DFT results

Within r²SCAN, Cd2Ge7O16 (P-4b2) is found to have an energy separation between the two highest valence bands of 0.00 eV.
The (110) surface of YScGeO5 (C2/c) (ending in O over YGeO, from the bulk band edges) was studied in r²SCAN, where its surface ionization potential (IP) equals 6.49 eV.